fergusonite SmNbO4(0 1 0) surface | band alignment (HSE06, as a correction to r²SCAN+rVV10) (remark: 4f levels left out) | limiting barrier from silicon by HSE06: 1.34 eV | barrier for holes from silicon by HSE06 at the most stable face: 2.73 eV | barrier for electrons from silicon by HSE06 at the most stable face: 1.34 eV